Computed values

At the AMSET without the carriers' screening of phonons (r2SCAN's bands fitted to HSE06's, with spin-orbit coupling) level, ZrS2 [P-3m1, trigonal] shows a relative contribution of polar optical phonons to electron scattering in the pure crystal at 900 K of 93 %, an AMSET n-type PF_best/PF_worst at 900 K and the optimal doping for the best axis of 29.2, an n-type PF_max at 900 K (AMSET, best axis) of 34.4 μW/(cm K²) and an AMSET n-type conductivity at 900 K for n = 10¹⁹ cm⁻³ of 9 S/cm. At the AMSET without the carriers' screening of phonons (r2SCAN's bands fitted to HSE06's, with spin-orbit coupling) level, GaTlTe2 [I4/mcm, tetragonal] shows a relative contribution of polar optical phonons to electron scattering in the pure crystal at 900 K of 96 %, an AMSET n-type PF_best/PF_worst at 900 K and the optimal doping for the best axis of 1.7, an n-type PF_max at 900 K (AMSET, best axis) of 18.3 μW/(cm K²), an AMSET n-type conductivity at 900 K for n = 10¹⁹ cm⁻³ of 15 S/cm and an electron drift mobility μ computed using AMSET at a carrier density of 10¹⁹ cm⁻³ and 900 K of 9 cm²/Vs.